Computed values

formula & space group & system & functional & remark & result \\
\hline
rhombohedral Ca$_2$Zn$_3$O$_5$ & #160 & - & DFT (LDA) & - & hole eff. mass (directional harmonic avg.) 0.963 m0 \\
monoclinic Rb$_6$Au$_2$IBr$_3$ & #5 & - & r²SCAN+D4 & doubtful & hole eff. mass (directional harmonic avg.) 2.449 m0 \\
monoclinic AmCl$_2$ & #14 & - & DFT-r2SCAN & doubtful & hole eff. mass (directional harmonic avg.) 4.681 m0 \\
Ga2Al2N3P & Cmm2 & - & DFT-r2SCAN & doubtful & hole eff. mass (directional harmonic avg.) 0.542 m0 \\
cubic ordered KI$_{0.75}$Cl$_{0.25}$ & #221 & - & LAK & - & hole eff. mass (directional harmonic avg.) 1.107 m0; E$_{mix}$ (ref. KCl and KI, both Fm$\bar{3}$m) 43.74 meV atom⁻¹ \\
triclinic TiGeSe$_4$O$_{12}$ & #2 & - & LAK & doubtful & hole eff. mass (directional harmonic avg.) 2.935 m0 \\
tetragonal TlNaS & #129 & - & vdW-DF3-opt2 & doubtful & hole eff. mass (directional harmonic avg.) 0.670 m0 \\
triclinic Y$_2$SnTe$_4$ & #2 & P$\bar{1}$ ordering & WC & doubtful & hole eff. mass (directional harmonic avg.) 0.550 m0 \\
tetragonal NaCd$_2$GaS$_4$ & #121 & - & rev-vdW-DF2 & - & hole eff. mass (directional harmonic avg.) 0.441 m0 \\
monoclinic SrSi$_4$O$_9$ & #5 & - & BLYP & doubtful & hole eff. mass (directional harmonic avg.) 2.362 m0 \\
monoclinic Al$_2$TeSe$_4$ & #12 & - & r²SCAN+D3(BJ) & - & hole eff. mass (directional harmonic avg.) 0.682 m0 \\
monoclinic Ge$_2$ZrF$_8$ & #12 & - & r²SCAN+rVV10 & - & hole eff. mass (directional harmonic avg.) 1.571 m0 \\
monoclinic LuWN$_3$ & #11 & - & DFT-r2SCAN & - & hole eff. mass (directional harmonic avg.) 0.727 m0; Voigt–Reuss–Hill shear modulus 45.31 GPa; isotropic Young's modulus in the Voigt–Reuss–Hill (VRH) scheme 115.8 GPa; VRH Poisson's ratio 0.278; aggregate compressional wave velocity V$_P$ 4.050 km s⁻¹ \\
InAl3As2Sb2 & R3m & - & DFT (LDA) & - & hole eff. mass (directional harmonic avg.) 0.152 m0; Voigt–Reuss–Hill shear modulus 33.13 GPa; isotropic Young's modulus in the Voigt–Reuss–Hill (VRH) scheme 84.05 GPa; elastic stiffness coefficient c$_{11}$ 110.3 GPa; elastic stiffness coefficient c$_{12}$ 38.09 GPa \\
monoclinic C$_5$H$_5$Cl$_3$Ti & #11 & under 1.5 GPa & rVV10 & doubtful & hole eff. mass (directional harmonic avg.) 3.744 m0 \\
orthorhombic ordered MgSe$_{0.125}$Te$_{0.875}$ & #25 & uniaxially strained by +4.5% along [010] & mTASK & - & hole eff. mass (directional harmonic avg.) 0.597 m0 \\